{"compound": "Pd5B2–AlGaSb2(001) interface", "method": "r²SCAN", "specific interface energy γi [J m-2]": -0.02}
{"compound": "HfSi on CdTe(001)", "method": "r²SCAN", "specific interface energy γi [J m-2]": 0.68}
{"compound": "Ho on AlSb(110)", "method": "r²SCAN", "specific interface energy γi [J m-2]": -1.91}
{"compound": "Ti3SiC2 on CdSe(0001)", "method": "r²SCAN", "specific interface energy γi [J m-2]": -1.13}
{"compound": "HfGa3–GaN(0001) interface", "method": "r²SCAN", "specific interface energy γi [J m-2]": 1.12}
{"compound": "ScCu2Ga–c-BN(001) interface", "method": "r²SCAN", "specific interface energy γi [J m-2]": 3.10}
{"compound": "Rh2P on AlGaSb2(001)", "method": "r²SCAN", "specific interface energy γi [J m-2]": 0.62}
{"compound": "HfGe–Si(111) interface", "method": "r²SCAN", "specific interface energy γi [J m-2]": 0.678}